DFT results

With AMSET without the carriers' screening of phonons (r²SCAN's bands fitted to HSE06's, with spin-orbit coupling), we obtain for tin monosulfide (P2<sub>1</sub>3, No. 198) (temperature: 300, bands: hse06, carriers: holes, doping: 19) a polar optical phonon (POP) fraction of intrinsic hole scattering at room temperature of 82 % and an AMSET electrical conductivity at room temperature for a hole concentration of 10¹⁹ cm⁻³ of 19 S/cm.